| crystal | space group | system | functional | remark | result |
|---|---|---|---|---|---|
| KLiGa$_{2}$As$_{2}$ | P-6m2 | - | r2SCAN | - | ρ 4.19 g/cm3; formation energy with respect to competing phases 42 meV atom⁻¹; cohesive energy of the solid 2.85 eV atom⁻¹ |
| Pt2Pd3 | - | (100) film, about 8 Å thick ({211} on the underlying cubic axes), with Ru for the outermost Pd | WC | - | magnetic moment per atom 0.36 μ_B/atom |
| PdAgCu$_{2}$ | P4/mmm | neutral Cu on the Ag site (CuAg), 32-atom simulation cell, with respect to the elemental phases | PBE | doubtful: it includes the strain energy of another functional's geometry | defect formation energy -0.44 eV |
| MgMn(CO$_{3}$)$_{2}$ | R-3 | start: r²SCAN | spin-polarised G0W0@r²SCAN | - | G0W0 quasiparticle energy of the lowest unoccupied d level measured from E$_{C}$ (r2SCAN start) 0.00 eV |
| PbSiP2 | R3m | +1.6% biaxial strain in the (0001) plane, other dimensions held | optB88-vdW | - | calculated E$_{gap}$ 0.45 eV |
| rhodium aluminide (RhAl) | R-3m | - | PBE | - | calculated E$_{gap}$ 0.00 eV |
| K2Li2TeS | Imma | - | PBEsol | - | v$_{t}$ (polycrystal) 2.236 km/s; θ$_{D}$ from elastic constants 251.3 K |
| Y$_{4}$Th$_{3}$O$_{12}$ | P1 | - | r2SCAN | - | V/N 15.2 Å³ per atom |
| BeMnCl$_{4}$ | Cmcm | double counting: following, kelvin: 600 | PBEsol+DMFT at 600 K, paramagnetic | - | DMFT band gap in the paramagnetic phase 5.0 eV; largest dynamically screened local magnetic moment along a single axis in the paramagnetic phase (DMFT) 4.9 Bohr magnetons; largest equal-time local moment ⟨m_z²⟩^(1/2) from dynamical mean-field theory (DMFT) 4.88 Bohr magnetons |
| NdMnCoSiC | C2/m | - | r2SCAN | - | compression modulus 125 GPa |
| MgCo$_{2}$O$_{3}$ | P-3m1 | - | r²SCAN+U | - | largest atom-resolved magnetic moment 2.60 Bohr magnetons; magnetization 0.00 T; ferromagnetic stabilization energy relative to the lowest competing magnetic order -37 meV per magnetic atom |
| NiGeTe | Pca2$_{1}$ | - | r²SCAN+rVV10 | - | E$_{form}$ -0.15 eV atom⁻¹ |